With r2SCANh, we obtain for Sr16OsW7O40 (P1) a unit cell volume (64 atoms) of 875.5 Å³.

Calculations on TeO3 (R-3c) with PBE yield a cell volume (hexagonal axes, 24 atoms) of 292.2 Å³ and a volume per atom of 12.17 Å³.

Calculations on MoMnPt<sub>4</sub>Al<sub>2</sub> (P4mm) with PET-OMat-S (machine-learned potential) yield a conventional cell volume (8 atoms) of 119.7 Å³.

Calculations on Ca<sub>6</sub>Zr<sub>5</sub>TiF<sub>36</sub> (P-3m1) with PBE0 yield a volume of the unit cell (Z = 1) of 920.2 Å³.

Calculations on Rb<sub>2</sub>TiPdAs<sub>2</sub> (P-4m2) with r2SCAN+rVV10 yield a unit-cell volume of 153.6 Å³ and a number of formula units Z of 1.

Calculations on ordered WSi<sub>0.5</sub>Ge<sub>0.5</sub> (C2/m) with LAK yield a unit cell volume (8 atoms) of 120.9 Å³.

Calculations on V<sub>2</sub>MnCo<sub>3</sub> (P-3m1) with r2SCAN+rVV10 yield a conventional cell volume (6 atoms) of 70.68 Å³ and a volume per atom of 11.78 Å³.

With r2SCAN+rVV10, we obtain for Na<sub>3</sub>VO<sub>2</sub>(HIO<sub>6</sub>)·5H<sub>2</sub>O (P-1) a volume of the unit cell of 555.1 Å³, a number of atoms in the cell of 58 and a volume per atom of 9.570 Å³.

With PET-MAD (a learned potential that was trained on r2SCAN), at its own relaxed structure and not DFT's, we obtain for B2 ScPt a unit-cell volume of 35.30 Å³, a number of atoms in the cell of 2 and a volume per atom of 17.65 Å³.

Calculations on LiRhAl2 (Fm-3m) with r2SCAN yield a cell volume V of 215.2 Å³ and a number of formula units Z of 4.

With HSE06, we obtain for CdZn(NH2)F3 (P21) a unit cell volume (32 atoms) of 421.8 Å³.

With r2SCAN, we obtain for LaAl<sub>2</sub> (I4<sub>1</sub>/amd) a unit-cell volume of 925.6 Å³ and a number of formula units Z of 12.

With PET-OMat-S (machine-learned potential), we obtain for AgAl3 (R-3m) a volume of the unit cell (hexagonal axes) of 200.8 Å³ and a number of atoms in the cell of 12.

With PET-MAD-S 1.6 (machine-learned potential), we obtain for MgAg2GeSe4 (I-4) a unit cell volume of 412.9 Å³ and a number of formula units Z of 2.

Calculations on TlPO3 (P-421c) with HSE06 yield a unit cell volume of 688.4 Å³ and a number of atoms in the cell of 40.

With LDA, we obtain for CaC<sub>2</sub>-I (I4/mmm) a conventional cell volume (6 atoms) of 88.87 Å³.